compound & space group & case & functional & remark & ΔE$_{f}$ [eV] \\
\hline
CaRuGa2 & R-3m & neutral Ru vacancy, 32-atom cell, from the pure elements & SOGGA & doubtful: it includes the strain energy of another functional's geometry & 0.66 \\
Ti$_{2}$NbSn & Ama2 & neutral Sn on the Ti site (Sn$_{Ti}$) (site 2 of 2), pure-element reservoirs, 32-atom supercell & r2SCAN+SOC & doubtful: it includes the strain energy of another functional's geometry & 0.59 \\
Al$_{5}$As$_{3}$Se$_{3}$ & Pm & neutral As vacancy defect (Vac$_{As}$) (site 2 of 2), pure-element reservoirs, 33-atom supercell & DFT (LDA) & doubtful: it includes the strain energy of another functional's geometry & 4.15 \\
Mo$_{2}$STe$_{3}$ & P3m1 & neutral O interstitial defect (O$_{i}$), pure-element reservoirs, 36-atom supercell & DFT (r2SCAN) & doubtful: it includes the strain energy of another functional's geometry & 1.21 \\